First-principles data

compound	space group	system	theory	remark	result
BiSbTe3	C2/m	2D sheet, 2-layer	PET-OMat-S+D3(BJ) (machine-learned potential)	-	energy of cleavage 0.4 J/m2
CaNi3Ge2	P6/mmm	-	r²SCAN	-	ρ_calc 6.73 g/cm3; ΔE vs. competing phases 41 meV/atom; crystal binding energy relative to isolated atoms 4.40 eV per atom; D(EF) 0.71 per eV per atom
TaNbC2	P4/mmm	-	PW91	doubtful	electronic density of states near the Fermi level (within about 0.4 eV) 0.332 states/eV per atom
Rb2Pd3Te4	Fddd	-	r2SCAN, from the elastic constants	-	polycrystalline P-wave velocity VP 2.22 km/s; polycrystalline shear wave velocity vs 1.15 km/s; θD from the elastic constants Cij 119 K
Pb2P2S7	C2	(001)-oriented surface, 21.8 Å slab	PBEsol	-	E_surf 0.1 J/m2
Mg3CdHgSSe4	Pm	-	HSE06@PBE	-	calculated lowest direct bandgap 1.550 eV
MgAl2GeO6	P-1	-	r²SCAN	-	ρ_calc 4.54 g/cm3; ΔE vs. competing phases 45 meV/atom; crystal binding energy relative to isolated atoms 5.77 eV per atom
HgScGaI6	P312	-	r2SCAN+rVV10, averaged at 300 K	-	average effective mass of holes 0.92 m₀
WI5Br	C2/m	-	rev-vdW-DF2	-	ρ_calc 6.10 g/cm3; ΔE vs. competing phases 5 meV/atom; D(EF) 0.11 per eV per atom
CdZn5Sb4	P-42m	-	PET-OMat-S (machine-learned potential)	-	lowest zone-center optical phonon frequency (negative if imaginary) -41.97 cm^-1
Cd5S3Se2	R3m	under biaxial strain of +2% in the (0001) plane, other dimensions fixed	PET-OMAD-S+D3(BJ) (machine-learned potential)	-	lowest zone-center optical phonon frequency (negative if imaginary) 24.62 cm^-1
body-centered cubic vanadium metal	-	under biaxial strain of +1.5% in the (110) plane, other dimensions fixed	optB88-vdW	-	electronic density of states near the Fermi level (within about 0.2 eV) 1.882 states/eV per atom; average Fermi velocity 3.785 10⁵ m/s; E_strain 7.106 meV/atom; average in-plane stress (σxx + σyy)/2 (tensile > 0) 5.377 GPa